Formula	Space group	Case	Method	Remark	Result
amorphous Si37Ta34Hf29 oxide	-	-	r2SCAN+rVV10	a learned potential made the glass	density ρ 5.83 g/cc
Cu$_{3}$SiO$_{4}$	I$\bar{4}$2m, no. 121	-	DFT-r2SCAN	-	density ρ 5.34 g/cc
Au$_{3}$Ag$_{5}$Si$_{2}$	Cmcm, no. 63	spin-restricted	DFT-r2SCAN	-	density ρ 10.88 g/cc; atomization energy per atom 3.43 eV atom⁻¹; DOS at E$_{F}$ 0.194 per eV per atom
GaNiTe$_{2}$	R$\bar{3}$m, no. 166	-	r2SCAN+rVV10	-	density ρ 6.88 g/cc; energy relative to the most stable decomposition products 35 meV/atom; atomization energy per atom 3.54 eV atom⁻¹; DOS at E$_{F}$ 0.30 per eV per atom
SbRuO3	R3c	-	DFT-PBEsol	-	density ρ 7.970 g/cc; nearest-neighbor distance averaged over all atoms 2.077 Å; unit-cell parameter a 5.679 Å; c-axis lattice parameter 12.12 Å; mean bond length between the Ru site and its 6 nearest neighbours 2.043 Å
AlLa$_{3}$O$_{6}$	Cmc2$_{1}$, no. 36	-	DFT-r2SCAN	-	density ρ 5.76 g/cc; energy relative to the most stable decomposition products 23 meV/atom; atomization energy per atom 6.87 eV atom⁻¹
nickel-boron metallic glass (64 at.% Ni and 36 at.% B)	-	-	DFT-r2SCAN	a learned potential made the glass	density ρ 7.81 g/cc
BaCaZnO3	Cmcm	-	DFT-r2SCAN	elastically unstable	density ρ 5.11 g/cc